Computed values

K4Y3InS8 (space group R-3m) was studied in r²SCAN+rVV10, where its hole mass (in the ab plane) equals 0.77 m_e and its hole mass (along c) equals 4.0 m_e.
Within r²SCAN with HSE06 band edges, a Zr-for-Y substitution in BO₁₂S₃Y (space group C2/c) (optimal growth conditions for forming the defect) is found to have a formation energy with Fermi level in mid gap of 1.61 eV.
Within DFT-r2SCAN, the (001) facet of CuEuOSe (space group P4/nmm) (top layer a half-occupied layer of Se, then Eu) is found to have a work function of 5.41 eV.
Within r²SCAN+rVV10, Sc3HfN4 (space group Cmmm) is found to have a least plasma energy over polarisations of 5.08 eV, a ratio of the second-greatest to the greatest of the three principal plasma energies of 1, a share of sunlight that a flat surface absorbs of 46 %, a transmittance of daylight through a film 10 nm thick of 95 %, a plasmonic quality −ε1/ε2 at 633 nm of 0.00 and a reflectance at 633 nm of 1 %.
Within rVV10, SnTe (space group R-3m) (-0.75% biaxial strain in the (0001) plane) is found to have a lowest optical phonon at the zone centre (negative if imaginary) of 43.94 cm⁻¹.
Au(001) on ZrN(001) (rock salt structure) was studied in r²SCAN+rVV10, where its work of separation equals 2.44 J/m², its work of adhesion (at most twice the metal's surface energy) equals 2.44 J/m², its contact angle equals 41 degrees and its spacing equals 2.39 Å.
C₂SbSiTi₄ (space group P6̄m2) was studied in DFT-r2SCAN, where its volume equals 13.9 Å³/atom.
Sr2Rh2Cu (space group Immm) was studied in DFT-r2SCAN, where its elastic constant (C44) equals 22.0 GPa, its elastic constant (C55) equals 21.9 GPa and its elastic constant (C66) equals 38.8 GPa.
Within DFT-r2SCAN, C₄Cr₄Pa (space group I4/m) is found to have a net magnetic moment of 0.00 μB/atom.
Within r²SCAN+rVV10, C₁₈H₈O₂S₂ (space group P2₁/c) is found to have a quadrupole coupling size (S) of 23.2 MHz and a highest NQR line (S) of 11.6 MHz.
Within DFT-r2SCAN, strontium metatantalate (space group Pnma) (at 600 kelvin) is found to have a median speed (heat carriers along the best direction) of 2.3 km/s and a median lifetime (heat carriers along the best direction) of 2.3 ps.
Ca₅O₆Sr (space group C2/m) (-1.5% equibiaxial strain in (001), other strain components zero) was studied in DFT-r2SCAN (remark: without LO-TO splitting), where its highest zone-center phonon frequency equals 497 cm-1.
Within SevenNet-l3i5+D3(BJ) (machine-learned potential), BaO₆SrZr₂ (space group Imm2) is found to have a formation energy of -3.31 eV/atom.
The (010) surface of Cs2ZnCl4 (space group Pnma) (ending in half a plane of Cl over Cs2ZnCl2 and 2 Cl, from the bulk band edges) was studied in DFT-HSE06, where its surface electron affinity equals 1.70 eV.
PtTeS/MoSe₂ bilayer was studied in r²SCAN+rVV10 with HSE06 band edges, where its electron barrier from the lower sheet into the upper equals -1.245 eV.
GeInPt₂Sr (space group P2₁/m) was studied in DFT-r2SCAN, where its interband ε2 (0.5 eV) equals 58, its interband ε2 (0.75 eV) equals 38, its interband ε2 (1 eV) equals 32, its interband ε2 (1.25 eV) equals 25, its interband ε2 (1.5 eV) equals 21 and its interband ε2 (2 eV) equals 14.
The (101̄0) facet of DyInPd (space group P6̄2m) (top layer DyInPd, then In) was studied in DFT-r2SCAN, where its work function equals 3.81 eV.
Within r²SCAN+rVV10, Br₄NaTe (space group Cccm) is found to have a unscreened plasma energy of free electrons of 4.29 eV, a least unscreened plasma energy over polarisations of 0.16 eV, a lowest plasmon of 3.60 eV, a width of clear window above plasmon of 0.00 eV and a sunlight absorbed by an opaque piece of 47 %.
BaFe2(PO4)2 (space group P1) (at 300 K) was studied in r²SCAN+U, where its frequency below which heat is carried in 100 nm grains (50%) equals 81 cm-1 and its frequency below which heat is carried in 100 nm grains (90%) equals 278 cm-1.
Within GFN1-xTB (tight binding), InB4N5 (space group Imm2) (remark: doubtful: it relaxed to a cell whose proportions differ from the given one's by over 8%) is found to have a lowest optical phonon at the zone centre (negative if imaginary) of -424.1 cm⁻¹.
Within DFT-r2SCAN, B₂Rh₆Sn₅ (space group P6̄2m) is found to have a reflectance (450 nm) of 45 %, a reflectance (550 nm) of 47 %, a reflectance (633 nm) of 50 % and a reflectance (650 nm) of 49 %.
Within HSE06 with spin–orbit coupling, hole carriers in chalcopyrite zinc germanium arsenide (space group I4̄2d) is found to have a Seebeck coefficient at 600 K (doping 1e+18 per cm³) of 530 μV/K, a Seebeck coefficient at 600 K (doping 1e+19 per cm³) of 337 μV/K, a Seebeck coefficient at 600 K (doping 1e+20 per cm³) of 171 μV/K and a Seebeck coefficient at 600 K (doping 1e+21 per cm³) of 70 μV/K.
CdS₃Sn (space group Pnma) was studied in PET-OMAD-S (machine-learned potential), where its volume equals 21.2 Å³/atom.
Within r²SCAN+rVV10 shifted to the HSE06 gap, C22H28I4N4O2PtS2 (space group P-1) is found to have a refractive index at long wavelengths of 2.07, an electronic permittivity of 4.30, a refractive index at 589 nm of 2.35, a birefringence at long wavelengths of 0.547, a birefringence at 589 nm of 1.001 and an onset of direct absorption at 1 per μm of 2.55 eV.